DFT results

Compound; Symmetry; Method; Remark; top zone-centre optical mode [cm^-1]
Ti4CrAlN2; P-6m2; PBEsol; without LO-TO splitting; 599
tetragonal KP3; I4/mcm; PBEsol; without LO-TO splitting; 777
orthorhombic MgPt2In; Pmm2; HISS; without LO-TO splitting; 247
CaZn2F6; P-31m; r²SCAN; without LO-TO splitting; 458
hexagonal Ni5Si; P-62m; PET-OMat-S (machine-learned potential); without LO-TO splitting; 326
orthorhombic Ba2ZnP2; Cmc2_1; r2SCAN+rVV10; without LO-TO splitting; 286
hexagonal LaIrZn; P-6m2; PBEsol; without LO-TO splitting; 221
hexagonal YScO3; P6_3/mmc; r²SCAN; without LO-TO splitting; 694